Computed values

Calculations on Ge2 Sn1 Zr1 (#63) with r2SCAN meta-GGA yield a magnetic moment of 0.00 μB/formula unit. Calculations on Bi7 O24 Pr1 Sn6 (#1) with r2SCAN meta-GGA (remark: 4f moments left out) yield a magnetic moment of 0.00 μB/formula unit. Calculations on Zr2Se3 (C2/m) with r2SCAN+rVV10 yield a magnetic moment of 0.00 μB/formula unit. Calculations on N2 Ta7 Th1 (#123) with r2SCAN meta-GGA yield a magnetic moment of 0.00 μB/formula unit. With HSE06 hybrid DFT, we obtain for CoPd4 (C2/m) (remark: doubtful: the cells may be in different spin or electronic states, so their differences needn't come from the stated change; another spin order may be lower) a magnetic moment of 3.65 μB/formula unit. With r2SCAN+U, we obtain for B2 Ba2 Cr1 O6 (#12) a magnetic moment of 0.00 μB/formula unit. With GGA-PBE, we obtain for LiCaSb (Pnma) a magnetic moment of 0.00 μB/formula unit. Calculations on CoFe (R-3m) with GGA-PBEsol yield a magnetic moment of 4.02 μB/formula unit.